Calculated properties

When Ca$_{2}$CoNaN (space group P4/mmm) is calculated with DFT-r2SCAN, the unit cell volume is 96.34 Å³ and the number of atoms in the cell is 5.
We ran HSE06+D3 on CsCdAlSb2 (space group Pnma) and found that its unit cell volume is 612.2 Å³ and its number of atoms in the cell is 20.
When AIS (AgInS$_{2}$) (space group C2/m) is calculated with SevenNet-l3i5 (machine-learned potential), the unit cell volume (Z = 2) is 200.0 Å³.
When Ag4SnTeSe2 (space group R-3m) is calculated with r²SCAN+rVV10, the unit cell volume (hexagonal axes, Z = 3) is 569.0 Å³.
When Sn$_{2}$InAl$_{3}$O$_{8}$ (space group Cm) is calculated with DFT-PBEsol, the unit cell volume is 377.1 Å³, the number of formula units Z is 2 and the volume per atom is 13.47 Å³.
We ran DFT-PBEsol on carbon dioxide (CO$_{2}$) (space group Ima2) and found that its unit cell volume is 222.0 Å³ and its number of formula units Z is 8.
We ran DFT-r2SCAN on Hf$_{2}$Ni$_{4}$Cu (space group C2/m) and found that its unit cell volume (14 atoms) is 187.2 Å³ and its volume per atom is 13.37 Å³.
We ran DFT-r2SCAN on K$_{2}$HgSnSe$_{4}$ (space group I$\bar{4}$2m) and found that its unit cell volume is 465.0 Å³, its number of formula units Z is 2 and its volume per atom is 29.06 Å³.
When Ga$_{2}$AsP (space group P3m1) is calculated with DFT-HSE06, the unit cell volume (4 atoms) is 86.64 Å³.
We ran DFT-r2SCAN on Pr$_{5}$Ga$_{3}$ (space group Cm) and found that its unit cell volume is 2327 Å³ and its number of formula units Z is 10.
We ran SCAN+rVV10 on VAu$_{2}$ (space group I4/mmm) (remark: not the ground state) and found that its unit cell volume is 96.78 Å³ and its number of formula units Z is 2.
When Zr$_{3}$CuPtNiAl$_{3}$ (space group P$\bar{6}$) is calculated with DFT-r2SCAN, the unit cell volume is 150.2 Å³ and the number of atoms in the cell is 9.
When HfTiSe$_{2}$Te$_{2}$ (space group P$\bar{3}$m1) is calculated with DFT (LDA), the unit cell volume is 140.3 Å³ and the number of formula units Z is 1.
We ran DFT-HSE06 on NbMo$_{3}$ (space group Immm) and found that its unit cell volume (Z = 4) is 254.7 Å³ and its volume per atom is 15.92 Å³.
When ScInO$_{3}$ (space group P6$_{3}$/mmc) is calculated with DFT-PBEsol, the unit cell volume is 128.8 Å³, the number of formula units Z is 2 and the volume per atom is 12.88 Å³.
We ran Hartree-Fock on caesium nitrite (CsNO$_{2}$) (space group Imm2) and found that its unit cell volume (Z = 2) is 224.9 Å³ and its volume per atom is 28.11 Å³.